DFT results

monoclinic Pd-Au compound PdAu2 (#12), uniaxially strained by -3.6% along [010] by r2SCAN meta-GGA → longest Pd bond length in the first coordination shell 2.949 angstrom, average Poisson strain 1.665 %
monoclinic Co-Pd-Ni compound Co3PdNi4 (#12), -1% (100) biaxial strain by DFT (PBEsol) → longest Pd bond length in the first coordination shell 2.555 angstrom, strain perpendicular to the (100) plane 1.109 %